Task: estimate the MACE-MPA-0 (machine-learned potential) result for IrNi2Sb6 (P-31m).
Answer: volume of the conventional unit cell 201.0 Å³, number of formula units Z 1 and volume per atom 22.34 Å³

Task: estimate the DFT-r2SCAN result for K2SrVB5O12 (P2_1).
Answer: volume of the conventional unit cell (42 atoms) 548.5 Å³ and volume per atom 13.06 Å³

Task: estimate the r²SCAN+U result for Li2Mn3GeO6 (P31m).
Answer: volume of the conventional unit cell (Z = 1) 146.8 Å³

Q: What does DFT-r2SCAN give for Ca2AuN (Cmcm)?
A: The volume of the conventional unit cell is 314.7 Å³ and the number of formula units Z is 4.